First-principles data

Calculations on cubic SnSiO$_{4}$ in F$\bar{4}$3m, no. 216 with DFT-PBEsol yield a unit-cell volume (24 atoms) of 539.6 Å³ and a volume per atom of 22.48 Å³.

Calculations on monoclinic Ni$_{5}$Co in P2/m, no. 10 with MACE-MPA-0 (machine-learned potential) yield a unit-cell volume (6 atoms) of 65.68 Å³.